DFT (r2SCAN) run on monoclinic Zr2NiGe2 (space group C2/m, No. 12) finished: unit-cell volume = 337.0 Å³, number of atoms in the cell = 20, volume per atom = 16.85 Å³
DFT-PBE run on tetragonal SnCdS2 (space group P4/mmm, No. 123) finished: unit-cell volume = 92.47 Å³, number of atoms in the cell = 4
optB88-vdW run on rhombohedral potassium metaborate (space group R-3c, No. 167) finished: unit-cell volume (hexagonal axes) = 1009 Å³, number of atoms in the cell = 72
SevenNet-0 (machine-learned potential) run on orthorhombic Ti2TaIr (space group Ama2, No. 40) finished: unit-cell volume = 259.5 Å³, number of formula units Z = 4